Computed values

Within r2SCAN+U, Cs2NpO2F4 (space group C2/m) is found to have an absolute value of eQV_zz/h at the oxygen nucleus of 1.97 MHz, a position of the highest-frequency peak in the oxygen NQR spectrum of 0.591 MHz, a zz component of the F electric-field-gradient tensor in its principal axis system of 3.96 ×10²¹ V/m² and an EFG asymmetry (F) of 0.99.